First-principles data

## Ni2TiAl [Fm-3m]
r²SCAN results
B_0: 181 GPa

## C4H12N2O8P2Zn2 [P-1]
r2SCAN+rVV10 results
B_0: 35 GPa

## VCr [Pm-3m]
r²SCAN results
B_0: 136 GPa

## La15MoO16Se4S8 [Pmm2]
r²SCAN results
B_0: 79 GPa

## Hf2CSb [P63/mmc]
r²SCAN results
B_0: 153 GPa

## Na2VOF4 [C2/c]
r2SCAN+U results
B_0: 45 GPa

## Y6NiIn2 [P-62m]
r²SCAN results
B_0: 57 GPa

## VMo3B4 [Cmc21], Cmc21 order with 50% unlike pairs
PBEsol results
B_0: 318 GPa

## Ni3O2(BO3) [P2/m]
r2SCAN+U results
B_0: 193 GPa

## BiScTe3 [R3m]
r²SCAN results
B_0: 23 GPa

## GaAl2N2P [Cm]
PBEsol results
B_0: 143 GPa

## C12H12CrO6 [R3]
r2SCAN+rVV10 results
B_0: 14 GPa

## Mg2LaS3 [P-3m1]
PET-OMat-S (machine-learned potential) results
B_0: 72 GPa

## Ba2InGaO5 [Imma]
r²SCAN results
B_0: 111 GPa

## Ag2CuPtO4 [P2/m]
r²SCAN results
B_0: 139 GPa

## Sc3CoIr2Sn3 [P-62m]
r²SCAN results
B_0: 137 GPa